Computed values

Q: What does r2SCAN+U+rVV10 give for K3Mn2Cl7 (I4/mmm)?
A: The percentage lattice strain Δa/a at 1% volume dilatation is 0.33 and the Δc/c0 in percent at a ΔV/V0 of 1% is 0.33.

Q: What does r2SCAN+rVV10 give for In2SbAs (I-42d)?
A: The percentage lattice strain Δa/a at 1% volume dilatation is 0.34 and the Δc/c0 in percent at a ΔV/V0 of 1% is 0.33.

Q: What does DFT (r2SCAN) give for rhombohedral Zr₃ON (R-3)?
A: The percentage lattice strain Δa/a at 1% volume dilatation is 0.33 and the Δc/c0 in percent at a ΔV/V0 of 1% is 0.34.

Task: estimate the DFT (r2SCAN) result for tetragonal Co₂FeAl (P4/mmm).
Answer: percentage lattice strain Δa/a at 1% volume dilatation 0.33 and Δc/c0 in percent at a ΔV/V0 of 1% 0.35

Task: estimate the DFT (r2SCAN) result for orthorhombic V₆Si₅ (Ibam).
Answer: percentage lattice strain Δa/a at 1% volume dilatation 0.32, relative change in lattice constant b (%) for a volume expansion of 1% 0.31 and Δc/c0 in percent at a ΔV/V0 of 1% 0.37

Q: What does r2SCAN+U give for orthorhombic CuFeO(PO₄) (Pnma)?
A: The percentage lattice strain Δa/a at 1% volume dilatation is 0.64, the relative change in lattice constant b (%) for a volume expansion of 1% is 0.17 and the Δc/c0 in percent at a ΔV/V0 of 1% is 0.19.

Task: estimate the DFT (r2SCAN) result for witherite (barium carbonate).
Answer: percentage lattice strain Δa/a at 1% volume dilatation 0.72, relative change in lattice constant b (%) for a volume expansion of 1% 0.14 and Δc/c0 in percent at a ΔV/V0 of 1% 0.14

Q: What does DFT (r2SCAN) give for LaMg2TaN4 (Pmn21)?
A: The percentage lattice strain Δa/a at 1% volume dilatation is 0.01, the relative change in lattice constant b (%) for a volume expansion of 1% is 0.61 and the Δc/c0 in percent at a ΔV/V0 of 1% is 0.38.

Q: What does DFT (r2SCAN) give for hexagonal Ba₃Te₂O₉ (P6₃/mmc)?
A: The percentage lattice strain Δa/a at 1% volume dilatation is 0.29 and the Δc/c0 in percent at a ΔV/V0 of 1% is 0.42.

Q: What does DFT (r2SCAN) give for tetragonal HfGa₂ (I4₁/amd)?
A: The percentage lattice strain Δa/a at 1% volume dilatation is 0.31 and the Δc/c0 in percent at a ΔV/V0 of 1% is 0.37.

Q: What does DFT (r2SCAN) give for orthorhombic chromium disilicide (Fddd)?
A: The percentage lattice strain Δa/a at 1% volume dilatation is 0.31, the relative change in lattice constant b (%) for a volume expansion of 1% is 0.40 and the Δc/c0 in percent at a ΔV/V0 of 1% is 0.29.

Q: What does DFT (r2SCAN) give for orthorhombic Sc₃CoC₄ (Immm)?
A: The percentage lattice strain Δa/a at 1% volume dilatation is 0.35, the relative change in lattice constant b (%) for a volume expansion of 1% is 0.31 and the Δc/c0 in percent at a ΔV/V0 of 1% is 0.34.

Q: What does DFT (r2SCAN) give for HfMoP (P-62m)?
A: The percentage lattice strain Δa/a at 1% volume dilatation is 0.32 and the Δc/c0 in percent at a ΔV/V0 of 1% is 0.36.

Q: What does DFT (r2SCAN) give for tetragonal Ag₂HgSiS₄ (I-42m)?
A: The percentage lattice strain Δa/a at 1% volume dilatation is 0.34 and the Δc/c0 in percent at a ΔV/V0 of 1% is 0.33.

Q: What does DFT (r2SCAN) give for Nb3B4 (Immm)?
A: The percentage lattice strain Δa/a at 1% volume dilatation is 0.31, the relative change in lattice constant b (%) for a volume expansion of 1% is 0.37 and the Δc/c0 in percent at a ΔV/V0 of 1% is 0.33.

Q: What does DFT (r2SCAN) give for orthorhombic DyGa (Cmcm)?
A: The percentage lattice strain Δa/a at 1% volume dilatation is 0.35, the relative change in lattice constant b (%) for a volume expansion of 1% is 0.32 and the Δc/c0 in percent at a ΔV/V0 of 1% is 0.33.

Task: estimate the DFT (r2SCAN) result for α-aluminium oxide (R-3c).
Answer: percentage lattice strain Δa/a at 1% volume dilatation 0.32 and Δc/c0 in percent at a ΔV/V0 of 1% 0.35

Task: estimate the DFT (r2SCAN) result for orthorhombic Sc₃RhC₄ (Immm).
Answer: percentage lattice strain Δa/a at 1% volume dilatation 0.47, relative change in lattice constant b (%) for a volume expansion of 1% 0.22 and Δc/c0 in percent at a ΔV/V0 of 1% 0.31

Task: estimate the DFT (r2SCAN) result for triclinic CuV₃O₈ (P-1).
Answer: percentage lattice strain Δa/a at 1% volume dilatation 0.04, relative change in lattice constant b (%) for a volume expansion of 1% 0.40 and Δc/c0 in percent at a ΔV/V0 of 1% 0.83

Q: What does r2SCAN+rVV10 give for monoclinic ammonium lithium monofluorophosphate (P2₁/c)?
A: The percentage lattice strain Δa/a at 1% volume dilatation is 0.16, the relative change in lattice constant b (%) for a volume expansion of 1% is 0.36 and the Δc/c0 in percent at a ΔV/V0 of 1% is 0.47.